DFT results

* InAl₂As₂Sb in I4̄m2, #119: DFT-PBEsol frequency of the lowest Γ-point optical mode (negative values denote imaginary frequencies) 57.62 1/cm, Tr(κ_L)/3 at 300 K 19.81 W/m-K, 300 K lattice thermal conductivity (LTC) transverse to the c axis 22.55 W/m-K, directionally averaged lattice thermal conductivity at 300 K without isotope scattering 19.96 W/m-K
* L12 ScPd3 in Pm-3m: rev-vdW-DF2 frequency of the lowest Γ-point optical mode (negative values denote imaginary frequencies) 133.2 1/cm
* InAuAgSn in P3m1, #156: DFT (r2SCAN) frequency of the lowest Γ-point optical mode (negative values denote imaginary frequencies) 71.31 1/cm
* AlTaO₄ in Cmmm, #65: DFT (LDA) frequency of the lowest Γ-point optical mode (negative values denote imaginary frequencies) 115.8 1/cm
* Al₂AsSb in P4̄m2, #115: PET-OMat-S (machine-learned potential) frequency of the lowest Γ-point optical mode (negative values denote imaginary frequencies) 77.26 1/cm
* RhCuAl₂ in P4/mmm, #123: DFT (r2SCAN) frequency of the lowest Γ-point optical mode (negative values denote imaginary frequencies) 136.0 1/cm, phonon-limited basal-plane resistivity at 300 K 10.63 μΩ-cm, phonon resistivity ρ_ph parallel to c at T = 300 K 8.346 μΩ-cm, electron-phonon coupling parameter 0.411, electron mean free path (EMFP) at 300 K 17.89 nm
* rock-salt NaCl, -1.5% biaxial strain in the (001) plane: DFT-PBEsol frequency of the lowest Γ-point optical mode (negative values denote imaginary frequencies) 158.5 1/cm, Tr(κ_L)/3 at 300 K 6.221 W/m-K, 300 K lattice thermal conductivity (LTC) transverse to the c axis 6.686 W/m-K, lattice thermal conductivity κ_L along c at 300 K 5.289 W/m-K, directionally averaged lattice thermal conductivity at 300 K without isotope scattering 6.334 W/m-K [measured: unstrained NaCl (Fm-3m): thermal conductivity = 0.064 W/(cm K) (273 K, lattice part), thermal conductivity = 6.4 W/(m K) (300 K); unstrained NaCl (rock salt, Fm-3m): thermal conductivity = 6.5 W/(m K)]
* WPdSi in F4̄3m, #216: DFT-PBEsol frequency of the lowest Γ-point optical mode (negative values denote imaginary frequencies) 171.5 1/cm
* fluorite-type LuH₂, +0.75% biaxial strain in the (001) plane: vdW-DF-cx frequency of the lowest Γ-point optical mode (negative values denote imaginary frequencies) 995.3 1/cm
* B2 MgY in Pm3̄m, #221, +2.4% uniaxial strain along [110], other dimensions held: DFT (r2SCAN) frequency of the lowest Γ-point optical mode (negative values denote imaginary frequencies) 213.3 1/cm, electron-phonon coupling parameter 0.392, electron mean free path (EMFP) at 300 K 4.164 nm
* GaCuS2 in P3m1: BLYP frequency of the lowest Γ-point optical mode (negative values denote imaginary frequencies) -78.81 1/cm
* WTiC in Cmmm, #65: DFT-PBEsol frequency of the lowest Γ-point optical mode (negative values denote imaginary frequencies) -71.61 1/cm
* TiCoCu₂ in P4mm, #99: PET-OMat-S (machine-learned potential) frequency of the lowest Γ-point optical mode (negative values denote imaginary frequencies) 151.9 1/cm
* hcp Na: DFT-PBEsol frequency of the lowest Γ-point optical mode (negative values denote imaginary frequencies) 42.80 1/cm
* Au₂S in Pn3̄m, #224: DFT-PBEsol frequency of the lowest Γ-point optical mode (negative values denote imaginary frequencies) 18.25 1/cm
* RbTaO3 in R3m: DFT-PBE frequency of the lowest Γ-point optical mode (negative values denote imaginary frequencies) 139.9 1/cm, orientationally averaged electronic relative permittivity ε_r,∞ 5.152, long-wavelength index of refraction (isotropic average) 2.270, optical anisotropy Δn (n_e − n_o) -0.066
* LaScInN₃ in I4mm, #107: DFT-PBEsol frequency of the lowest Γ-point optical mode (negative values denote imaginary frequencies) 83.44 1/cm
* BeZnS₂ in P4̄m2, #115: DFT-PBEsol frequency of the lowest Γ-point optical mode (negative values denote imaginary frequencies) 144.7 1/cm
* La₂O₂Te in I4/mmm, #139: DFT-PBEsol frequency of the lowest Γ-point optical mode (negative values denote imaginary frequencies) 76.22 1/cm, Tr(κ_L)/3 at 300 K 8.092 W/m-K, 300 K lattice thermal conductivity (LTC) transverse to the c axis 9.936 W/m-K, lattice thermal conductivity κ_L along c at 300 K 4.404 W/m-K, directionally averaged lattice thermal conductivity at 300 K without isotope scattering 8.325 W/m-K
* Sc₃InB in Pm3̄m, #221, on the lattice of Sc3InN: DFT-PBE frequency of the lowest Γ-point optical mode (negative values denote imaginary frequencies) 139.0 1/cm
* antifluorite K₂O in Fm3̄m, #225: DFT (LDA) frequency of the lowest Γ-point optical mode (negative values denote imaginary frequencies) 170.3 1/cm
* fluorite-type SrF₂: DFT (LDA) frequency of the lowest Γ-point optical mode (negative values denote imaginary frequencies) 239.3 1/cm
* LiPt in P6̄m2, #187: DFT (r2SCAN) frequency of the lowest Γ-point optical mode (negative values denote imaginary frequencies) 205.9 1/cm, phonon-limited basal-plane resistivity at 300 K 3.212 μΩ-cm, phonon resistivity ρ_ph parallel to c at T = 300 K 11.69 μΩ-cm, electron-phonon coupling parameter 0.204, electron mean free path (EMFP) at 300 K 26.28 nm
* frankdicksonite (BaF₂), +2.4% uniaxial strain along [001]: DFT-PBEsol frequency of the lowest Γ-point optical mode (negative values denote imaginary frequencies) 178.3 1/cm, Tr(κ_L)/3 at 300 K 5.763 W/m-K, 300 K lattice thermal conductivity (LTC) transverse to the c axis 5.733 W/m-K, lattice thermal conductivity κ_L along c at 300 K 5.822 W/m-K, directionally averaged lattice thermal conductivity at 300 K without isotope scattering 5.775 W/m-K [measured: unstrained BaF2 (Fm-3m): thermal conductivity = 0.109 W/(cm K), or 10.9 W/(m K) (single crystal, 305 K), thermal conductivity = 11.7 W/(m K); unstrained BaF2 (fluorite, Fm-3m): thermal conductivity = 12 W/(m K) (300 K)]